{"compound": "Ba₂LiN", "space_group": "#137", "system": "(001) surface, terminated by Li over Ba", "method": "r2SCAN+rVV10", "energy per unit area to cleave the crystal [meV/Å²]": 52.1, "average surface stress (fxx + fyy)/2 (positive in tension) [N/m]": -0.1}